Q: What does r²SCAN give for Pd3Bi (space group P63/mmc)?
A: The volume of the unit cell is 138.2 Å³ and the number of atoms in the cell is 8.

Q: What does r²SCAN give for AsCa<sub>4</sub>ClSe<sub>2</sub> (space group #139)?
A: The cell volume (16 atoms) is 418.5 Å³.

Task: estimate the r2SCAN+D4 result for (C<sub>5</sub>H<sub>6</sub>S<sub>4</sub>Br)<sub>2</sub>(Br<sub>2</sub>)(Br<sub>3</sub>)<sub>2</sub> (space group #2).
Answer: unit cell volume (Z = 1) 735.2 Å³

Task: estimate the PBE+D3 result for CaCl<sub>4</sub>Mg (space group #12).
Answer: unit cell volume (12 atoms) 303.1 Å³